Simulation summary

We ran r2SCAN+rVV10 on Cs2WSe4 (space group Pnma) and found that its mean electron effective mass is 1.30 electron masses.
When Na4SeS (space group P4/mmm) is calculated with r²SCAN, the energy above hull is 4 meV/atom, the cohesive energy is 2.90 eV/atom and the density is 2.29 g/cm³.
When TlFeTeO6 (space group P-31c) is calculated with r2SCAN+U, the bulk over shear modulus is 2.54, the longitudinal sound speed is 5.54 km/s, the transverse sound speed is 2.82 km/s, the mean sound speed is 3.16 km/s, the Debye temperature is 408 K and the minimum lattice thermal conductivity is 1.2 W/(m K).
We ran r²SCAN on Y2Ru3RhSi4 (space group P-4m2) and found that its unscreened plasma energy of free electrons is 4.53 eV, its least unscreened plasma energy over polarisations is 4.06 eV, its lowest plasmon is 18.08 eV, its sunlight absorbed by an opaque piece is 47 %, its daylight through a 10 nm film is 28 % and its width of hyperbolic range is 0.00 eV.